With DFT (r2SCAN), we obtain for HfZr3SiO10 (R3m) a formation energy of -3.34 eV per atom.
With MACE-MPA-0 (machine-learned potential), we obtain for Cs2CuAuCl6 (I4/mmm) a formation energy of -1.24 eV per atom.
With r2SCAN+rVV10, we obtain for BaYBr4 (C2/c) a formation energy of -2.19 eV per atom.
With DFT (r2SCAN), we obtain for Li4SrSb2 (R-3m) a formation energy of -0.92 eV per atom.
Calculations on SrZrAg2 (P4/mmm) with hybrid DFT (HSE06) yield a formation energy of 0.01 eV per atom.
Calculations on YInCO (P63mc) with DFT (r2SCAN) yield a formation energy of -1.37 eV per atom.
Calculations on HfZr2MoC4 (R3m) with DFT (PBEsol) yield a formation energy of -0.72 eV per atom.
Calculations on RbScTe2 (P63/mmc) with r2SCAN+rVV10 yield a formation energy of -1.47 eV per atom.
With DFT (r2SCAN), we obtain for Pb2Cd2SSe3 (P3m1) a formation energy of -0.58 eV per atom.
With DFT (r2SCAN), we obtain for Ca2Rh4GaAs3 (P-4m2) a formation energy of -0.86 eV per atom.
With r2SCAN+U, we obtain for a randomly substituted solid solution of Mg0.25Mn0.75V2O4 (I41/a) a formation energy of -2.49 eV per atom.
With DFT (r2SCAN), we obtain for K2InCl5 (C2) a formation energy of -1.83 eV per atom.